Computed values

r²SCAN+rVV10 predicts that CrMoSe2S2 (#187) (at 300 K) has a median group velocity of heat-carrying phonons along the direction of lowest thermal conductivity of 1.4 km/s and a median relaxation time τ of the heat carriers in the most thermally resistive direction of 79 ps. r2SCAN predicts that the 151Eu Mössbauer spectrum of EuAgTiO4 (Pbcm) has a Eu isomer shift δ (vs. EuF3) of 1.0 mm/s. r2SCAN predicts that ordered Sc0.5Al0.25Ga0.25N (#12) (-1.2% biaxial strain in the (001) plane) has a softest optical mode frequency at q = 0 (negative if unstable) of 160.6 1/cm, an average electronic part of the relative permittivity of 7.511 and a directionally averaged long-wavelength refractive index of 2.741. r2SCAN gives cubic perovskite BaMoO3 (#221) a largest atom-resolved magnetic moment of 0.82 Bohr magnetons, a magnetization of 0.00 T, a magnitude of the spin polarization at the Fermi level of 0.00 % and a FM stabilisation energy against the most favourable competing order of -112 meV per magnetic atom. r2SCAN gives MgTa2O5 (C2) a cell volume per atom of 11.2 Å³ per atom. r²SCAN shifted to the HSE06 gap gives Cs3RbCd2Ge2 (Pm) a theoretical absorption edge offset above Eg of 0.11 eV, a threshold energy for direct absorption of 10 per micrometer of 1.56 eV, a linear absorption coefficient (direct transitions, 589 nm) of 36 per μm and a photovoltaic efficiency limit of a 0.5 μm film from direct optical transitions of 17.2 %. r2SCAN gives Ti4Al2ON (#164) a shear elastic modulus of 116 GPa, an elastic modulus of 283 GPa, a Poisson's coefficient ν of 0.22, a ρ of 4.41 g cm⁻³, a bulk modulus (K) of 167 GPa and an elastic anisotropy index Aᵁ of 0.08. HSEsol gives the (100) facet of CsAgBiCl6 (#5) (10.7 Å film) (remark: doubtful: it includes the strain energy of another functional's geometry) a surface formation energy of 0.07 J/m².